{"compound": "WCu5", "space_group": "P-62m", "method": "EAM (force field)", "cell volume V [Å³]": 74.68, "number of formula units Z": 1, "volume per atom [Å³]": 12.45}